Simulation summary

formula  space group  functional  result
ordered CrMnFeGe₀.₅Si₀.₅  P4̄m2  r2SCAN  worst-axis resistivity scaling figure of merit ρ0 × λ 26.1 ×10⁻¹⁶ Ω m²; degree of transport spin polarisation -41 %
Ca₂Pd₂Pt  Immm  r2SCAN  worst-axis resistivity scaling figure of merit ρ0 × λ 40.8 ×10⁻¹⁶ Ω m²
Ta3RuPt2  Pmma  r2SCAN  worst-axis resistivity scaling figure of merit ρ0 × λ 16.0 ×10⁻¹⁶ Ω m²
LiEu₃O₄  Pnma  r2SCAN  worst-axis resistivity scaling figure of merit ρ0 × λ 139 ×10⁻¹⁶ Ω m²; degree of transport spin polarisation 100 %
FeNiCu  P4/nmm  r2SCAN  worst-axis resistivity scaling figure of merit ρ0 × λ 24.4 ×10⁻¹⁶ Ω m²
CrNiIr₆  P4/mmm  r2SCAN  worst-axis resistivity scaling figure of merit ρ0 × λ 7.14 ×10⁻¹⁶ Ω m²; degree of transport spin polarisation -29 %
Ge₁₄Si₁₇P  Pm  r2SCAN  worst-axis resistivity scaling figure of merit ρ0 × λ 397 ×10⁻¹⁶ Ω m²
Eu₂CoAl₄Ge₂  I4/mmm  r2SCAN  worst-axis resistivity scaling figure of merit ρ0 × λ 196 ×10⁻¹⁶ Ω m²
ScZr4Zn  P4/mmm  r2SCAN  worst-axis resistivity scaling figure of merit ρ0 × λ 24.2 ×10⁻¹⁶ Ω m²
Sc₂Pt₄AlSn  Amm2  r2SCAN  worst-axis resistivity scaling figure of merit ρ0 × λ 41.0 ×10⁻¹⁶ Ω m²
Ca₂LaPd₄Ga₂  C2/m  r2SCAN  worst-axis resistivity scaling figure of merit ρ0 × λ 28.1 ×10⁻¹⁶ Ω m²
NaAm₅Se₈  I4̄  r2SCAN+rVV10  worst-axis resistivity scaling figure of merit ρ0 × λ 71.2 ×10⁻¹⁶ Ω m²; degree of transport spin polarisation 100 %
Ag₃PtF₈  C222  r2SCAN  worst-axis resistivity scaling figure of merit ρ0 × λ 505 ×10⁻¹⁶ Ω m²; degree of transport spin polarisation -86 %
Sc2Ag2C  R-3m  r2SCAN  worst-axis resistivity scaling figure of merit ρ0 × λ 46.6 ×10⁻¹⁶ Ω m²
SrMgPdSn₂  P4/nmm  r2SCAN  worst-axis resistivity scaling figure of merit ρ0 × λ 28.7 ×10⁻¹⁶ Ω m²
SrLa₃Pd₈  R3m  r2SCAN  worst-axis resistivity scaling figure of merit ρ0 × λ 21.7 ×10⁻¹⁶ Ω m²
SrNiRuP₂  I4̄m2  r2SCAN  worst-axis resistivity scaling figure of merit ρ0 × λ 29.2 ×10⁻¹⁶ Ω m²; degree of transport spin polarisation 9 %
BaAu₃GaAl  Cmcm  r2SCAN  worst-axis resistivity scaling figure of merit ρ0 × λ 23.5 ×10⁻¹⁶ Ω m²
BaAgInSn₂  I4mm  r2SCAN  worst-axis resistivity scaling figure of merit ρ0 × λ 31.2 ×10⁻¹⁶ Ω m²
CaLaSi₂  Pmc2₁  r2SCAN  worst-axis resistivity scaling figure of merit ρ0 × λ 51.5 ×10⁻¹⁶ Ω m²; degree of transport spin polarisation 28 %
Sc₂FeGa₃  P6₃/mmc  r2SCAN  worst-axis resistivity scaling figure of merit ρ0 × λ 28.1 ×10⁻¹⁶ Ω m²
Ca₄Pt₃Ge  Pmm2  r2SCAN  worst-axis resistivity scaling figure of merit ρ0 × λ 93.1 ×10⁻¹⁶ Ω m²
YPt2Sn  P21/m  r2SCAN  worst-axis resistivity scaling figure of merit ρ0 × λ 30.4 ×10⁻¹⁶ Ω m²
YAl₃  P6₃/mmc  r2SCAN  worst-axis resistivity scaling figure of merit ρ0 × λ 21.9 ×10⁻¹⁶ Ω m²